Computed values

## Nb3WAl2C2 (P3m1)
DFT-HSE06 results
remark: without LO-TO splitting
highest Γ-point phonon frequency: 674 cm⁻¹

## MgNiMoO(PO4)2 (Pnma)
r²SCAN+U results
magnitude of the Ni quadrupole coupling constant: 3.92 MHz
highest ν_NQR(Ni): 1.99 MHz
electric field gradient Vzz at Mo: -14.4 ×10²¹ V/m²
asymmetry parameter of the electric field gradient at Mo: 0.66
magnitude of the Mo quadrupole coupling constant: 7.65 MHz
highest ν_NQR(Mo): 2.14 MHz